Simulation summary

RuPd8 (I4/mmm)
functional: r²SCAN
DOS at the Fermi level: 0.93 per eV per atom